1. BaTcO₃ (barium technetium oxide) [Pm-3m]: DFT-HSE06 bulk modulus K at the HSE06 level 187 GPa, G_HSE06 109 GPa, Young's modulus calculated with HSE06 274 GPa